Calculated properties

GGA-PBEsol run on Rb2AgNiF6 (Fm-3m) finished: unit cell volume = 591.7 Å³, number of formula units Z = 4
HSE03 run on Nb3Ta2Zr (#123) finished: unit cell volume (6 atoms) = 112.7 Å³, volume per atom = 18.78 Å³
r²SCAN+SOC run on TiO2 (titanium(IV) oxide) (#137) finished: cell volume V = 59.03 Å³, number of atoms in the cell = 6
GGA-PBEsol run on PbSn5Te6 (C2/m) finished: unit-cell volume = 754.7 Å³, number of formula units Z = 2
GGA-PBE run on In2ZnLu2Li (#187) finished: cell volume (Z = 1) = 133.5 Å³
r²SCAN+rVV10 run on Rb5Te2Cl2 (#64) finished: unit cell volume (36 atoms) = 1412 Å³
r²SCAN run on Eu3O4Br (Cmcm) finished: unit cell volume = 586.9 Å³, number of atoms in the cell = 32, volume per atom = 18.34 Å³
r²SCAN run on ZnPtMo (#99) finished: unit-cell volume = 88.44 Å³, number of atoms in the cell = 6, volume per atom = 14.74 Å³
r²SCAN run on CrB-type NiPr finished: cell volume V (Z = 4) = 178.1 Å³, volume per atom = 22.26 Å³
r²SCAN run on InScYN3 (#156) finished: unit cell volume (12 atoms) = 154.3 Å³
MACE-MPA-0 (machine-learned potential) run on Zn3Au4Fe (#123) finished: conventional cell volume = 127.2 Å³, number of atoms in the cell = 8
PBE+D3(BJ) run on 2H-stannic sulfide (#164) finished: unit cell volume (3 atoms) = 67.70 Å³
GGA-PBEsol run on Pt8La2SrBa (#71) finished: unit cell volume = 560.3 Å³, number of formula units Z = 2
r²SCAN run on Ga8Rh3Y3 (#71) finished: unit-cell volume = 499.0 Å³, number of atoms in the cell = 28, volume per atom = 17.82 Å³
SG4 run on InGa2N2Sb (Cm) finished: volume of the unit cell (Z = 4) = 450.4 Å³
r²SCAN run on Al9Rh3Y2 (#63) finished: unit cell volume (56 atoms) = 926.8 Å³, volume per atom = 16.55 Å³
r²SCAN+rVV10 run on Ni(BrO4)2·6H2O (P-3) finished: cell volume V (29 atoms) = 259.5 Å³, volume per atom = 8.950 Å³
BEEF-vdW run on In4AgCuNi6 (#139) finished: volume of the unit cell = 360.5 Å³, number of formula units Z = 2
GGA-PBE run on hexagonal Na3P (P63/mmc) finished: volume of the conventional unit cell (8 atoms) = 188.5 Å³
PBE+U run on PdEu2Si3 (#191) finished: unit cell volume (Z = 2) = 269.5 Å³
HSE06 run on Nd2O2S (neodymium oxysulphide) (#164) finished: volume of the unit cell (Z = 1) = 92.70 Å³, volume per atom = 18.54 Å³
GGA-PBE run on YNbO4 (yttrium orthoniobate) (#115) finished: cell volume V = 70.38 Å³, number of atoms in the cell = 6
PET-MAD-S 1.6 (machine-learned potential) run on Pb4Sb2S (#139) finished: unit-cell volume = 468.3 Å³, number of atoms in the cell = 14
SevenNet-l3i5 (machine-learned potential) run on TiBaLi2O4 (#121) finished: unit-cell volume (16 atoms) = 219.8 Å³